1. orthorhombic Sn6SiS6O2 [Imm2, no. 44]: rVV10 unit-cell volume (30 atoms) 774.8 Å³